* RbAmTe2 (R-3m): r2SCAN+rVV10 unit cell volume (hexagonal axes) 463.0 Å³, number of formula units Z 3, volume per atom 38.58 Å³
* Cd4SnSe3Te2 (R3m): GGA-PBEsol unit cell volume (hexagonal axes, 30 atoms) 746.5 Å³
* In2AlGaS4 (C2): DFT-LDA unit cell volume (16 atoms) 376.2 Å³
* LuAsSe (P4/nmm): r²SCAN unit cell volume (Z = 2) 126.5 Å³, volume per atom 21.08 Å³
* AsTe (Fm-3m): r²SCAN unit cell volume 205.5 Å³, number of atoms in the cell 8
* TaVO5 (Pm): GGA-PBEsol unit cell volume (7 atoms) 86.22 Å³
* La4SnPb3O4 (I4mm): BEEF-vdW unit cell volume (Z = 2) 595.0 Å³, volume per atom 24.79 Å³
* ScGaN2 (P2/m): GGA-PBEsol unit cell volume 166.5 Å³, number of atoms in the cell 16, volume per atom 10.41 Å³
* LuSb2O4Cl (P4/mmm): GGA-PBEsol unit cell volume (8 atoms) 119.8 Å³, volume per atom 14.97 Å³
* GdZn2SiGe (I4mm): MACE-MPA-0 (machine-learned potential) unit cell volume 182.8 Å³, number of formula units Z 2
* CrCo4Rh2Pd (P-4m2): PET-OMat-S (machine-learned potential) unit cell volume 98.91 Å³, number of formula units Z 1
* ZnAl2GeN4 (I-42m): PET-OMat-S (machine-learned potential) unit cell volume 178.5 Å³, number of atoms in the cell 16